First-principles data

* iron(III) hypophosphite in #148: r2SCAN+rVV10 root-mean-square displacement of Fe along one axis at 0 K 0.045 Å, root-mean-square displacement of H along one axis at 0 K 0.137 Å, root-mean-square displacement of P along one axis at 0 K 0.051 Å, root-mean-square displacement of O along one axis at 0 K 0.067 Å
* Nb$_{5}$Pd$_{4}$P$_{4}$ in #87: r2SCAN meta-GGA root-mean-square displacement of Nb along one axis at 0 K 0.035 Å, root-mean-square displacement of Pd along one axis at 0 K 0.036 Å, root-mean-square displacement of P along one axis at 0 K 0.044 Å
* KSi$_{2}$N$_{3}$ in #36: r2SCAN meta-GGA root-mean-square displacement of K along one axis at 0 K 0.047 Å, root-mean-square displacement of Si along one axis at 0 K 0.038 Å, root-mean-square displacement of N along one axis at 0 K 0.050 Å
* ZnAl$_{2}$SiO$_{6}$ in #15: r2SCAN meta-GGA root-mean-square displacement of Zn along one axis at 0 K 0.046 Å, root-mean-square displacement of Al along one axis at 0 K 0.044 Å, root-mean-square displacement of Si along one axis at 0 K 0.041 Å, root-mean-square displacement of O along one axis at 0 K 0.060 Å
* Ba3Hf2TiO9 in P-3m1: r2SCAN meta-GGA root-mean-square displacement of Ba along one axis at 0 K 0.035 Å, root-mean-square displacement of Hf along one axis at 0 K 0.026 Å, root-mean-square displacement of Ti along one axis at 0 K 0.039 Å, root-mean-square displacement of O along one axis at 0 K 0.059 Å
* Y$_{2}$MgVO$_{6}$ in #14: r2SCAN+U root-mean-square displacement of Y along one axis at 0 K 0.036 Å, root-mean-square displacement of Mg along one axis at 0 K 0.047 Å, root-mean-square displacement of V along one axis at 0 K 0.036 Å, root-mean-square displacement of O along one axis at 0 K 0.054 Å
* scandium sesquisulfide in #70: r2SCAN meta-GGA root-mean-square displacement of Sc along one axis at 0 K 0.047 Å, root-mean-square displacement of S along one axis at 0 K 0.050 Å
* BiGeSbO6 in P-31c: r2SCAN meta-GGA root-mean-square displacement of Bi along one axis at 0 K 0.032 Å, root-mean-square displacement of Ge along one axis at 0 K 0.034 Å, root-mean-square displacement of Sb along one axis at 0 K 0.029 Å, root-mean-square displacement of O along one axis at 0 K 0.054 Å
* AsSBr in P21/c: r2SCAN+rVV10 root-mean-square displacement of As along one axis at 0 K 0.049 Å, root-mean-square displacement of S along one axis at 0 K 0.058 Å, root-mean-square displacement of Br along one axis at 0 K 0.054 Å
* Ti5Sn3 in P63/mcm: r2SCAN meta-GGA root-mean-square displacement of Ti along one axis at 0 K 0.045 Å, root-mean-square displacement of Sn along one axis at 0 K 0.035 Å